Computed values

Formula  Space group  Functional  Volume [Å³/atom]
VCoH  #51  r²SCAN  9